DFT results

formula; space group; system; method; remark; magnetic ions' share of the states at the poorer edge of that gap [%]
CsMoP2S7; C2, no. 5; double counting: following, kelvin: 600; PBEsol+DMFT at 600 K; -; 62
Rb3Cr(O2)4; I-42m, no. 121; -; PBEsol+DMFT at 600 K; -; 81
Rb2MnCl5; Cmcm, no. 63; -; PBEsol+DMFT at 600 K; -; 45
FeS; Pnma; double counting: following, kelvin: 600; PBEsol+DMFT at 600 K; -; 0.0
Nd2NiGaO6; P-1; double counting: following, kelvin: 600; PBEsol+DMFT at 600 K; 4f levels left out; 0.0
KNiAsO4; R-3; -; PBEsol+DMFT at 600 K; -; 0.0
CaFeO2Cl; C2/m, no. 12; -; PBEsol+DMFT at 600 K; -; 43
Mn3O5; P-1, no. 2; -; PBEsol+DMFT at 600 K; -; 54